{"formula": "BiSbIn2O6", "sg": "Pmn21", "case": "-1% uniaxial strain along [001]", "xc": "PBEsol", "remark": "without LO-TO splitting", "highest zone-center phonon [cm⁻¹]": 552}
{"formula": "BiCdO2Cl", "sg": "P21/m", "xc": "r²SCAN+rVV10", "energy above hull [meV/atom]": 0.0, "cohesive energy [eV/atom]": 3.61, "density [g/cm³]": 6.97, "formation energy with spin-orbit coupling [eV/atom]": -1.353}
{"formula": "SrB3C3", "sg": "Pm-3n", "xc": "r2SCAN", "density [g/cm³]": 4.48, "energy above competing phases [meV/atom]": 391, "cohesive energy [eV/atom]": 6.14, "states at Fermi level [per eV per atom]": 0.13}
{"formula": "HgCdSTe", "sg": "R3m", "xc": "PET-MAD-S 1.6 (machine-learned potential)", "volume [Å³ per atom]": 30.4}
{"formula": "KNaMnH6", "sg": "I-4m2", "xc": "r2SCAN", "magnetic moment [μB per atom]": 0.33}
{"formula": "Tm2MgGe2", "sg": "P4/mbm", "case": "(100) surface", "xc": "r2SCAN", "surface energy [J/m²]": 1.31}
{"formula": "InSbS3", "sg": "Cmc21", "case": "-1.2% uniaxial strain along [010]", "xc": "PBEsol+D3(BJ)", "energy relative to the unstrained cell [meV/atom]": 0.689, "uniaxial stress, positive in tension [GPa]": -0.791}
{"formula": "Na3MoO3F3", "sg": "R3", "case": "negative charge carriers (e⁻)", "xc": "r²SCAN with spin–orbit coupling", "highest power factor over relaxation time (300 K) [×10¹⁰ W/(m K² s)]": 5.9, "highest power factor over relaxation time (600 K) [×10¹⁰ W/(m K² s)]": 8.4, "highest power factor over relaxation time (900 K) [×10¹⁰ W/(m K² s)]": 7.9}